formula  space group  system  functional  result
Rb2PtCl6  Fm-3m  K on Rb's site, in the growth that favours it most  r²SCAN+rVV10 with HSE06 band edges  energy of formation for net charge 0 with the electron chemical potential at the VBM 0.13 eV
tetragonal BiIn$_2$S$_4$  No. 126  neutral $\mathrm{V_{S}}$, S-rich  r²SCAN+rVV10  formation energy 2.24 eV
tetragonal GdCuMnGe$_2$  No. 119  -  DFT (PBEsol)  formation energy from the elements -0.50 eV/atom
monoclinic sulfur trioxide  No. 14  evaluated at temperature T = 300 K  r²SCAN+rVV10  a-axis phonon thermal conductivity κ$_{ph}$ 0.95 W m-1 K-1; LTC along the c-axis 0.92 W m-1 K-1
Fe2Pt  C2/m  -  r2SCAN meta-GGA  distance between nearest iron atoms 2.50 Å; minimum Fe–Pt interatomic distance 2.59 Å
Ca3RhIn3Ge2  P-62m  (10-10) surface, 19.0 Å film  HSE06 hybrid DFT  density of states within about 0.2 eV of the Fermi energy 0.530 states/eV per atom
orthorhombic Li$_5$NBr$_2$  No. 71  -  r2SCAN meta-GGA  Pugh's ratio B/G 1.58; longitudinal acoustic velocity 4.56 km/s; shear wave velocity 2.67 km/s; mean sound velocity v$_m$ 2.96 km/s; Debye temperature (Θ$_D$) 341 K; κ$_{min}$ 0.83 W m-1 K-1
monoclinic Eu$_2$Zn$_2$P$_3$  No. 12  -  r2SCAN meta-GGA  DOS at the Fermi level 0.13 per eV per atom